DFT results

Compound  Space group  Theory  Result
Ti3Mn2O8  P4332, No. 212  r²SCAN  unit cell volume 615.7 Å³; number of formula units Z 4
CsH3Cu2S2O10  C2/m, No. 12  PBEsol  unit cell volume (Z = 2) 452.5 Å³